Simulation summary

| formula | symmetry | method | states at the Fermi level [per eV per atom] |
|---|---|---|---|
| Y2Ni4CuSb3 | P-4m2 | r²SCAN | 0.51 |
| HfNiZnAl | F$\bar{4}$3m | r²SCAN | 0.34 |
| Mn$_2$Rh$_9$Pd | P4/mmm | r²SCAN | 1.20 |
| La2RhIr | Amm2 | r²SCAN | 0.26 |